DFT results

Q: What does r²SCAN+rVV10 give for BaAgAs (space group P-6m2, no. 187)?
A: The E_form is -0.9 eV per atom.

Task: estimate the BEEF-vdW result for Cu4CdSn (space group C2/m, no. 12) (remark: doubtful: it includes the strain energy of another functional's geometry).
Answer: E_form 0.1 eV per atom

Q: What does r²SCAN give for Mg2Pt4AlSi3 (space group P-4m2)?
A: The E_form is -0.7 eV per atom.

Q: What does r²SCAN give for Zr2PdPt3Si4 (space group P-4m2)?
A: The E_form is -0.9 eV per atom.